r2SCAN predicts that Cu2LaLuO6 [R32] has a unit cell volume (hexagonal axes, Z = 3) of 330.2 Å³ and a volume per atom of 11.01 Å³.